Computed values

According to rVV10, H4NI phase III has a unit cell volume of 162.4 Å³ and a number of atoms in the cell of 12.
At the PBEsol level, Li3Ag3In2Al4Se12 (I-4) shows a unit-cell volume of 1171 Å³, a number of formula units Z of 2 and a volume per atom of 24.40 Å³.
According to r2SCAN, RhPt2Al4 (C2/m) has a unit cell volume of 211.1 Å³ and a number of formula units Z of 2.
According to r2SCAN, SrRhAs (P213) has a volume of the conventional unit cell (Z = 4) of 278.3 Å³.